| Crystal | Symmetry | System | Theory | Result |
|---|---|---|---|---|
| Ge2SbSe3 | P2_1/m, no. 11 | - | r2SCAN+rVV10 | V_zz(Sb) -34.9 ×10²¹ V/m²; EFG asymmetry (Sb) 0.26; absolute value of the nuclear quadrupole coupling constant of antimony 458 MHz; maximum antimony nuclear quadrupole resonance (NQR) frequency 136 MHz |
| LiPuVF6 | P-31c | - | r2SCAN+U | absolute value of the nuclear quadrupole coupling constant of vanadium 0.302 MHz; maximum vanadium nuclear quadrupole resonance (NQR) frequency 0.065 MHz; V_zz(F) 4.15 ×10²¹ V/m²; EFG asymmetry (F) 0.73 |
| Cs2SiS3 | C2/m, no. 12 | - | r2SCAN+rVV10 | energy offset between the first and second valence bands 0.00 eV |
| Ga7N3As4 | R3m, no. 160 | at 8 gigapascals | DFT-r2SCAN | (V − V_0)/V_0 -7.032 % |
| Ba4SrAu3 | Cc, no. 9 | (102) surface, outermost layer BaSr0.5Au0.5 (out of Ba4SrAu2), subsurface half a plane of Au, Ba3SrAu1.5 (out of Ba4SrAu2) and Au | DFT-r2SCAN | workfunction 2.43 eV |
| La2TiPt3Ga4 | P-4m2, no. 115 | - | DFT-r2SCAN | Pt–Ga nearest-neighbor distance 2.53 Å; Ti–Ga nearest-neighbor distance 2.63 Å; La–Ga nearest-neighbor distance 3.25 Å |
| V2FeGa | Ama2, no. 40 | - | DFT-r2SCAN | total magnetic moment per atom 0.21 Bohr magnetons per atom |
| Fr3Ca2H7 | I4/mmm, no. 139 | - | r2SCAN shifted to the HSE06 gap | ordinary index n_o at 589 nm (E ⊥ c) 1.86; refractive index along the c axis at 589 nm 1.85 |